Calculated properties

r²SCAN predicts that Mg3Pt2AuGa3 (space group P-62m) has a Pt 5d contribution to N(E_F) in states per eV per Pt atom of 0.21, an Au 5d contribution to N(E_F) in states per eV per Au atom of 0.077, a Ga 4s contribution to N(E_F) in states per eV per Ga atom of 0.082 and a Ga 4p contribution to N(E_F) in states per eV per Ga atom of 0.47.
r²SCAN predicts that SrLa3Zn2 (space group P4/mmm) has a calculated energy gap of 0.0 eV.
HSEsol gives the YTlSeTe(11-20) surface (space group P-6m2) (10.5 Å slab) a conduction band minimum below the vacuum level of 2.7 eV.
r2SCAN+U gives ZnMn3Fe8O16 (space group R3m) a formation energy relative to the convex hull of 0.0 meV per atom and a ρ of 5.02 g cm⁻³.
PBEsol gives Cd3Hg2Zn3S8 (space group P3m1) (-2% equibiaxial strain in (0001)) a strain energy of 5.907 meV per atom and an average in-plane normal stress (+ tensile, − compressive) of -2.107 GPa.
r²SCAN gives the YRhSi(101) surface (space group Pnma) (Y2Si termination above Rh) an outward displacement of the outermost Si atoms relative to the slab centre of -0.11 angstrom and an outward displacement of the outermost Y atoms relative to the slab centre of -0.01 angstrom.
r2SCAN+rVV10 predicts that Ca2SnSe3 (space group P-3m1) has a pressure coefficient of the band gap dE_g/dP of -10.1 meV/GPa, a calculated dE_g/d ln V of 0.54 eV, a calculated rate of change of the minimum vertical gap with the natural logarithm of volume of 0.54 eV and a modulus of hydrostatic compression of 54.0 GPa.
r²SCAN predicts that MgTiNi2Bi2 (space group I-42d) has a volume per atom of 19 Å^3/atom.
r2SCAN+rVV10 predicts that a neutral missing Ni atom in La2NiBi (space group Pnma) (Ni-rich) has an E_f of 1.0 eV.
r²SCAN gives Li2ThGeSe4 (space group P2/m) a volume per atom of 24 Å^3/atom.
r2SCAN+rVV10 predicts that CuHg2GaSe4 (space group I-42m) has a root-mean-square displacement of selenium along the c axis at 298 K of 0.117 angstrom and an rms displacement of Se perpendicular to c at 298 K of 0.122 angstrom.
r2SCAN+U gives copper germanate (CuGeO3) (space group R-3) a site magnetic moment (max.) of 0.70 μ_B, a magnetization of 0.00 T and an energy advantage of parallel spin alignment over the best alternative arrangement of -32 meV per magnetic atom.
r²SCAN predicts that Ho2Au2Sn (space group P42/mnm) has a real part ε_1 of the complex permittivity for 633 nm light of 0.88 and an absorptive part ε_2 of the complex permittivity for 633 nm light of 23.
r²SCAN gives Ti12RhGa3 (space group P4/mmm) a bulk resistivity times mean free path along the axis where the product is largest of 44.0 ×10⁻¹⁶ Ω m².
r2SCAN+rVV10 predicts that CsSe3S3 (space group P-1) has a ρ of 3.56 g cm⁻³, an energy relative to the most stable decomposition products of 33 meV per atom and an atomization energy per atom of 2.95 eV/atom.
r²SCAN gives AgAu2Zn4 (space group R-3m) an elastic constant C11 of 158 GPa, an elastic constant C12 of 104 GPa, an elastic constant C13 of 76.1 GPa, an elastic constant C33 of 149 GPa, an elastic constant C44 of 16.2 GPa and an elastic constant C14 of -5.2 GPa.
r2SCAN+rVV10 predicts that BaSnAsO (space group P63mc) has a first-neighbor distance r(Sn–O) of 2.02 angstrom, a first-neighbor distance r(Sn–As) of 2.71 angstrom and a first-neighbor distance r(Ba–O) of 2.72 angstrom.
r2SCAN+U+rVV10 predicts that TlFeBr4 (space group I41/amd) has an energy offset ΔE to the next same-spin valence band of 0.00 eV.
r2SCAN+rVV10 predicts that BaCaNiGa (space group R3m) has a modulus of hydrostatic compression of 20.9 GPa.
HSE06+SOC predicts that holes in barium molybdate (BaMoO4) (space group P2_1/m) has a thermopower at 900 K for a doping level of 1e+18 cm⁻³ of 837 μV/K, a thermopower at 900 K for a doping level of 1e+19 cm⁻³ of 638 μV/K, a thermopower at 900 K for a doping level of 1e+20 cm⁻³ of 440 μV/K and a thermopower at 900 K for a doping level of 1e+21 cm⁻³ of 241 μV/K.
r²SCAN predicts that PtAu5 (space group C2/m) has an absorptive part of the interband relative permittivity at 0.5 eV of 32, an absorptive part of the interband relative permittivity at 0.75 eV of 23, an absorptive part of the interband relative permittivity at 1 eV of 23, an absorptive part of the interband relative permittivity at 1.25 eV of 17, an absorptive part of the interband relative permittivity at 1.5 eV of 15 and an absorptive part of the interband relative permittivity at 2 eV of 12.
r2SCAN with HSE06 band edges predicts that a Dy dopant on a Sr site in CaFe2O4-type strontium scandate (at the allowed chemical potentials that minimize its formation energy) (remark: further charges may be stable) has a ΔH_f (E_F = E_VBM + E_g/2) of -1.41 eV.
r²SCAN gives Ba3AgIn2 (space group Cmmm) a bulk resistivity times mean free path along the axis where the product is largest of 48.1 ×10⁻¹⁶ Ω m².
r²SCAN predicts that the Ta4AlGeC2(0001) surface (space group P-6m2) (Ta termination above C, Ta and Al) has a work function of 4.9 eV.